According to DFT-r2SCAN, Sm₃RbF₁₀ in Fm-3m has a splitting of the top two valence bands of 0.00 eV.